Computed values

AuRhY$_2$ (space group P4/mmm) | r2SCAN | real part ε$_1$ of the complex permittivity for 633 nm light: -3.7 | imaginary dielectric function ε$_2$(633 nm): 7.1
Ta$_3$LiB$_8$ (space group P6/mmm) | r2SCAN | real part ε$_1$ of the complex permittivity for 633 nm light: -1.9 | imaginary dielectric function ε$_2$(633 nm): 16